Calculated properties

CuGaTeSe (space group Cc) / GW (G0W0 from r2SCAN) / QP weight at the VBM 0.72 / quasiparticle weight at the conduction band minimum 0.77
SnGe₃Te₄ (space group R3m) / GW (G0W0 from HSE06) / QP weight at the VBM 0.78 / quasiparticle weight at the conduction band minimum 0.78
CuNiF₄ (space group P2₁/c) / GW (G0W0 from r2SCAN) / QP weight at the VBM 0.66 / quasiparticle weight at the conduction band minimum 0.65
β-Cu₂P₂O₇ / GW (G0W0 from r2SCAN) / QP weight at the VBM 0.68 / quasiparticle weight at the conduction band minimum 0.66